## NaMnSe₂O₈ [C2/m]
r2SCAN results
formation energy relative to the convex hull: 54 meV/atom
E_coh per atom: 3.86 eV atom⁻¹
mass per unit volume: 3.83 g/cm³

## CsZn2(BO3)F2 [R32]
r²SCAN shifted to the HSE06 gap results
long-wavelength refractive index: 1.51
high-frequency dielectric constant ε∞: 2.27
real part of the complex refractive index at 589 nm: 1.52
birefringence in the long-wavelength limit: 0.038
double refraction for 589 nm light: 0.040
Abbe number: 66

## Cd8Te7Se [F-43m], Se on Cd's site, site 16e at 0.13 0.13 0.13
DD-RSH-CAM results
remark: further charges may be stable
zero-phonon line for electron capture in charge state +1: 1.32 eV
lattice reorganization energy λ (e⁻ capture, initial q = +1): 0.51 eV
average phonon energy for electron capture in charge state +1: 17 meV
lower bound on the Huang–Rhys factor S for electron capture in charge state +1: 29.3
classical electron capture barrier ΔEb (initial charge +1): 0.32 eV
emission peak energy for radiative electron capture in charge state +1: 0.81 eV

## BeLiN [P2₁/c]
r2SCAN results
mass per unit volume: 1.97 g/cm³
E_compound − E_competing phases: -84 meV/atom
E_coh per atom: 4.39 eV atom⁻¹

## Mg2Al2S5 [P-3m1], interstitial Al, in the growth that favours it most
r²SCAN+rVV10 with HSE06 band edges results
remark: further charges may be stable
ΔEf(q = +3) with the Fermi energy at the VBM: -3.22 eV
ΔEf(q = +2) with the Fermi energy at the VBM: -1.65 eV
ΔEf(q = +1) with the Fermi energy at the VBM: -0.32 eV

## GaTlF₆ [R3̄], under biaxial strain of +1.5% in the (0001) plane
r2SCAN results
total energy per atom referenced to zero strain: -0.011 meV/atom
average in-plane stress (tensile positive): 0.477 GPa

## Sr2Co2O5 [Ima2]
RPBE results
calculated electronic band gap: 0.00 eV

## calcium metavanadate (CaV₂O₆) [C2/m], at T = 300 K
r2SCAN results
median phonon MFP for thermal transport: 6.9 nm
median phonon group velocity (heat-carrying modes): 3.3 km s⁻¹
median τph (heat carriers): 2.3 ps